First-principles data

Nb7B4C4 (space group Immm) by DFT (r2SCAN) → magnetic moment 0.00 μB/atom
cubic BaCaSn (space group F-43m) by DFT (r2SCAN) → ρ_calc 3.80 g cm⁻³, crystal binding energy relative to isolated atoms 3.16 eV/atom
M'-lutetium tantalate by hybrid DFT (HSE06) → computed band gap 5.79 eV
rhombohedral NaYSe2 (space group R-3m), -1.6% biaxial strain in the (0001) plane by DFT-PBEsol → cell volume per atom 24.4 Å³/atom
Cs2MnF5 (space group P4/mmm) by DFT (r2SCAN) → ρ_calc 3.98 g cm⁻³, decomposition energy (negative if stable) -36 meV/atom, crystal binding energy relative to isolated atoms 4.16 eV/atom
Ca5Mn2O8 (space group Immm) by DFT (r2SCAN) → ρ_calc 3.65 g cm⁻³, decomposition energy (negative if stable) 67 meV/atom, crystal binding energy relative to isolated atoms 5.45 eV/atom
hexagonal ordered Rb0.5K0.5Cu2Si (space group P-6m2) by DFT (r2SCAN) → electron-phonon resistivity at 300 K along the direction of highest conductivity 14.09 μΩ cm, resistivity anisotropy ρ_max/ρ_min 257.58, r2SCAN electron-phonon resistivity at 77 K in the Ziman approximation 4.09 μΩ cm, phonon-limited (1/ρ)(dρ/dT) at T = 300 K from r2SCAN 0.35 % per K, r2SCAN Drude scattering time τ at 300 K 8.8 fs, plasma energy ħω_p (r2SCAN) 5.12 eV
monoclinic LaYCu6S8 (space group Cm) by DFT (r2SCAN) → formation energy per atom -0.67 eV/atom
monoclinic vanadium dioxyfluoride (space group Cc) by DFT (r2SCAN) → ρ_calc 3.44 g cm⁻³, crystal binding energy relative to isolated atoms 5.45 eV/atom
rocksalt zinc oxide (space group Fm-3m), at 6 GPa by DFT (LDA) → direction-averaged hole mass mh (harmonic mean) 0.724 m₀ [measured: ZnO (wurtzite, P63mc) at ambient pressure: hole mass = 0.59 m_e]
BAs:Be (N_Be = 10^18.8 cm⁻³, T_growth = 865 °C, anion share = 0.5) by HSE (25% exact exchange, 33% in cubic BN) → acceptor energy level 0.0488 eV
orthorhombic CrSiO3 (space group Pmma) by r²SCAN+U → decomposition energy (negative if stable) 81 meV/atom
Ba2SbI (space group Fd-3m) by r²SCAN+rVV10 → formation energy per atom -1.67 eV/atom
tetragonal TiNb10Cu (space group P4/nmm) by DFT (r2SCAN) → ρ_calc 8.28 g cm⁻³, decomposition energy (negative if stable) 11 meV/atom, crystal binding energy relative to isolated atoms 6.06 eV/atom, DOS at the Fermi level 1.28 per eV per atom
FeCoB2 (space group Pmn21) by MACE-MPA-0 (machine-learned potential) → bulk modulus 261 GPa
trigonal Rb2LiCrI6 (space group P-3m1) by DFT (r2SCAN) → maximum atomic magnetic moment μ_max 3.10 Bohr magnetons, magnetization 0.00 T, ferromagnetic stabilization energy relative to the lowest competing magnetic order -3 meV per magnetic atom